Simulation summary

YB2C (space group #55), neutral missing B atom, Wyckoff site 4h, x = 0.15, y = 0.47, z = 0.5, boron-rich growth by r2SCAN => formation energy 2.00 eV